DFT results

- AlTaS4 [No. 10]: r²SCAN + SOC (remark: The undoped crystal's own electrons and holes change the coefficient by 10 μV/K or more up to 10¹⁸ per cm³ at 300 K, up to 10²⁰ at 600 K and up to 10²⁰ at 900 K, and the second set's often at heavier doping and lower temperature too. Those values, of which some even have their sign reversed, hang on the gap, and on giving electrons and holes the same relaxation time. r2SCAN usually makes a gap too narrow. HSE06 gives these bands a gap of 0.55 eV) intrinsic Seebeck coefficient along the direction of highest electrical conductivity at room temperature -456 μV/K, intrinsic Seebeck coefficient along the direction of highest electrical conductivity at 600 K -298 μV/K, intrinsic Seebeck coefficient along the direction of highest electrical conductivity at 900 K -221 μV/K, S (undoped, second-best conducting axis, 300 K) 297 μV/K, S (undoped, second-best conducting axis, 600 K) 201 μV/K, S (undoped, second-best conducting axis, 900 K) 164 μV/K
- TlGeSe3 [No. 9]: r²SCAN+rVV10 calculated direct gap E_g^dir 1.52 eV
- olivine-type CaYGaO4: r2SCAN optical permittivity ε_opt 3.42, ionic part of the relative permittivity 7.18, real part of the refractive index 1.85, Δn 0.003, reflectivity below the band gap 0.089, optical polarizability 10.5 Å³ per formula unit
- (NH4)2Nd2(CO3)(C2O4)3·2H2O [No. 2]: r²SCAN+rVV10 average N Bader charge -1.18 e, average H Bader charge 0.55 e, average Nd Bader charge 2.33 e, average C Bader charge 1.84 e, average O Bader charge -1.28 e
- In(SeO3)F [No. 11]: r2SCAN average Bader volume of In 11.1 Å3, average Bader volume of Se 17.4 Å3, average Bader volume of O 15.0 Å3, average Bader volume of F 16.6 Å3
- Hf4NbRu5 [No. 123]: r2SCAN E_form -0.7 eV/atom
- CaAuO2 [C2/m]: HSE06 calculated minimum direct band gap 2.395 eV
- AgVP2Se6 [No. 1]: r²SCAN+rVV10 bulk modulus B 31 GPa
- YMgNi [Pmma]: r2SCAN Drude plasma frequency 3.04 eV, rms electron group velocity at E_F 3.34 ×10⁵ m/s, product of resistivity and mean free path 19.5 ×10⁻¹⁶ Ω m², ω_p,min 2.22 eV, plasma frequency along the direction where it is highest 3.79 eV, electrical resistivity times electron mean free path (ρ·λ) for transport along the best axis 12.3 ×10⁻¹⁶ Ω m²
- ScPd6Zn5 [Cmmm]: r2SCAN spectral width of the indefinite-permittivity range 0.00 eV, mean interband ε″ (800–2500 nm) 29
- CaMg2Ga2N4 [No. 8]: r2SCAN average frequency weighted by the Ca partial VDOS 186 1/cm, average frequency weighted by the Mg partial VDOS 344 1/cm, average frequency weighted by the Ga partial VDOS 231 1/cm, average frequency weighted by the N partial VDOS 498 1/cm
- rutile TiO2 [P42/mnm], Ag on Ti's site: DD-RSH-CAM PL FWHM (300 K, hole capture, initial charge -3) 0.62 eV